DFT results

ordered Ga<sub>2</sub>SnTe<sub>0.5</sub>S<sub>0.5</sub> (space group I-4) by DFT-LDA (remark: doubtful: it includes the strain energy of another functional's geometry) -> Ga<sub>2</sub>SnTe–Ga<sub>2</sub>SnS mixing energy (I-42d endmembers as reference) 10.80 meV per atom
ordered Ba<sub>0.8</sub>Ca<sub>0.2</sub>Te (space group I4/mmm) by BLYP (remark: doubtful) -> m<sub>e</sub>* 0.41 mₑ
C4 Cr1 (space group P4/mnc) by DFT (PBEsol) -> volume 9.1 Å³/atom
HfZrO4 (space group Pc), Ta on Hf's site next to Y on Zr's site, an ordered alloy by HSE06 hybrid DFT (remark: some electrons of Ta_Hf–Y_Zr(-5) may be the host's own; Ta_Hf–Y_Zr(-5) may not be converged; some electrons of Ta_Hf(-4) may be the host's own) -> complex binding energy for E<sub>F</sub> at the CBM (energy cost of separating the pair) -0.37 eV
(001) Fe2 Ni1 surface (space group I4/mmm) by DFT (PBEsol) -> surface energy σ 2.83 J/m²
B2 Mg3 O6 (space group Pnnm) by PBE+D3 (remark: of the electrons alone, at long wavelengths) -> real part of the refractive index 1.70, birefringence Δn 0.0224 [measured: refractive index = 1.6748 (kotoite, single crystal, at 589 nm, greatest principal value, artificial crystal, prism)]
ordered Mg<sub>0.4</sub>Hg<sub>0.2</sub>Zn<sub>0.4</sub>Te (space group R3m), +6.75% [0001]/[11-20] shear strain by DFT (PBEsol) (remark: without LO-TO splitting) -> highest optical phonon frequency at Γ 279 1/cm
Ga6 La1 Zn1 (space group P4/mmm) by r2SCAN meta-GGA -> volume 19.4 Å³/atom
C7 Na2 Ta6 (space group P-3m1) by r2SCAN meta-GGA -> volume 12.9 Å³/atom
La3Pd3Si (space group C2/m) by r2SCAN meta-GGA -> average Bader charge of La 1.40 e, average Bader charge of Pd -1.27 e, average Bader charge of Si -0.38 e
Hf3 In1 Ti2 (space group Cmmm), 1.5 GPa by BLYP -> mean density of states in a window of roughly ±0.2 eV centred on E<sub>F</sub> 1.264 states/eV per atom
monolayer WS<sub>2</sub> stacked on monolayer CdPSe<sub>3</sub> by r2SCAN+rVV10 -> interlayer binding energy per unit area 15.1 meV/Å^2, vdW gap width 3.48 angstrom, interfacial dipole 0.0453 eV
Ir4 Si5 (space group P2<sub>1</sub>/m) by r2SCAN with spin–orbit coupling (remark: The undoped crystal's own electrons and holes change the coefficient by 10 μV/K or more up to 10²¹ per cm³ at 300 K, up to 10²¹ at 600 K and up to 10²¹ at 900 K, and the second set's often at heavier doping and lower temperature too. Those values, of which some even have their sign reversed, hang on the overlap, and on giving electrons and holes the same relaxation time. HSE06 gives these bands no gap) -> undoped Seebeck coefficient at room temperature in the density-of-states scattering model -8 μV/K, undoped Seebeck coefficient at 600 K in the density-of-states scattering model -16 μV/K, undoped Seebeck coefficient at 900 K in the density-of-states scattering model -23 μV/K
Cu3Au-type MnNi<sub>3</sub> by r2SCAN meta-GGA -> average linear thermal expansivity at room temperature 11.3 ppm/°C, average linear CTE (300–1000 K) 12.1 ppm/°C, direction-averaged linear thermal expansivity at room temperature from a full quasi-harmonic calculation 12.0 ppm/°C, electronic contribution to the thermal expansion coefficient 0.1 ppm/°C, mode-averaged Grüneisen parameter ⟨γ⟩ at room temperature 1.82, (∂P/∂T)_V at room temperature 6.2 MPa/K
C1 Ti1 Zr1 (space group Pmmn) by r2SCAN meta-GGA -> electric field gradient V<sub>zz</sub> at Zr 10.4 ×10²¹ V/m², η of the EFG at Zr 0.05, magnitude of the Zr quadrupole coupling constant 44.4 MHz, highest ν<sub>NQR</sub>(Zr) 13.3 MHz, electric field gradient V<sub>zz</sub> at Ti -5.38 ×10²¹ V/m², η of the EFG at Ti 0.23
Bi1 Mg1 O3 (space group Pnma) by r2SCAN meta-GGA (remark: has imaginary modes) -> maximum imaginary frequency in the phonon spectrum (given as negative) -462 1/cm
Co2Fe3Se13 (space group P21/m) by r2SCAN meta-GGA -> ΔE<sub>f</sub> -0.25 eV per atom
C<sub>9</sub>H<sub>11</sub>MnN<sub>9</sub>O<sub>2</sub> (space group C2/c) by r2SCAN+rVV10 -> computed direct band gap 1.77 eV
Ge3 Pt5 Sr1 (space group Cmcm) by r2SCAN meta-GGA -> Sr 4d projected DOS at the Fermi level (states/eV per Sr atom) 0.24, Pt 5d projected DOS at the Fermi level (states/eV per Pt atom) 0.29, Ge 4s projected DOS at the Fermi level (states/eV per Ge atom) 0.056, Ge 4p projected DOS at the Fermi level (states/eV per Ge atom) 0.33
Sr4Nb5O15 (space group C2/m) by r2SCAN meta-GGA -> stiffness matrix element C<sub>46</sub> 21.3 GPa
C<sub>18</sub>H<sub>10</sub>Ca<sub>2</sub>CuO<sub>14</sub> (space group P-1) by HSE06 hybrid DFT -> computed band gap E<sub>g</sub> 3.58 eV
La2 Pt3 Si4 Zn1 (space group P-4m2) by r2SCAN meta-GGA -> average Bader charge of La 1.60 e, average Bader charge of Pt -1.76 e, average Bader charge of Zn 0.13 e, average Bader charge of Si 0.49 e
In1 Mg1 Pd1 Ti1 (space group F-43m) by PET-MAD-S 1.6 (machine-learned potential) -> bulk modulus K 94 GPa
ordered Sr<sub>0.2</sub>Ca<sub>0.8</sub>Te (space group I4/mmm) by r2SCAN with spin–orbit coupling -> intrinsic σ/τ along the a axis at 900 K 0.00025 ×10¹⁸ per Ω m s, conductivity-to-relaxation-time ratio (undoped, c direction, 900 K) 0.00021 ×10¹⁸ per Ω m s
Cl6 Eu1 Fr2 Li1 (space group Fm-3m) by r2SCAN+rVV10 -> nearest-neighbour bond length d(Li–Cl) 2.58 angstrom, nearest-neighbour bond length d(Eu–Cl) 2.68 angstrom, nearest-neighbour bond length d(Fr–Cl) 3.72 angstrom
Ca2 Ge1 Mg1 N1 (space group P4/mmm) by DFT (PBEsol) (remark: doubtful) -> single-crystal elastic constant C33 135.9 GPa
Ge1 Pt1 Zn1 (space group P4/nmm) by r2SCAN meta-GGA -> number of 5d electrons per platinum atom in filled states 9.1, band center ε_5d − E<sub>F</sub> of occupied Pt states -3.93 eV, number of 3d electrons per zinc atom in filled states 10, band center ε_3d − E<sub>F</sub> of occupied Zn states -7.62 eV, number of 4s electrons per germanium atom in filled states 1.6, band center ε_4s − E<sub>F</sub> of occupied Ge states -8.48 eV
Ni1 S6 Sb2 Sn1 (space group C2/m) by PET-OMat, harmonic, on a structure that the potential relaxed and DFT didn't -> lowest zone-center optical phonon frequency (MLIP, imaginary shown as negative) 37 1/cm, ML-potential frequency of the top Gamma-point phonon excluding the LO shift 303 1/cm, MLIP-predicted frequency of the softest cell-doubling mode (negative for an unstable mode) 19 1/cm, most negative phonon frequency (MLIP, 0 if no imaginary modes) 0 1/cm, MLIP maximum phonon frequency 319 1/cm, ⟨ω<sub>ph</sub>⟩ (ML potential) 169 1/cm
Ca1 La1 Te2 (space group R-3m) by r2SCAN+rVV10 -> ρ × λ (worst axis) 28.1 ×10⁻¹⁶ Ω m²
La2Rh2Sn (space group C2/c) by r2SCAN meta-GGA -> computed band gap E<sub>g</sub> 0.00 eV
Li1 Mo1 O6 P1 (space group P2<sub>1</sub>/c), absolute temperature 300 K by r2SCAN meta-GGA -> force from third-order IFCs as % of that from second-order IFCs at classical thermal displacements 14, four-phonon percentage of the total scattering rate of heat-carrying phonons 17, percentage of lattice thermal conductivity from wave-like tunnelling 36
ZrNH (space group F-43m) by r2SCAN meta-GGA -> volume 10.5 Å³/atom